Simulation summary

formula	space group	method	principal component of the electric field gradient at the magnesium site [×10²¹ V/m²]	electric field gradient asymmetry η at the magnesium nucleus	Mg quadrupolar coupling constant CQ (absolute value) [MHz]	highest nuclear quadrupole resonance frequency of magnesium [MHz]
La6MgAl5	Cmmm	DFT-r2SCAN	0.20	0.99	0.979	0.259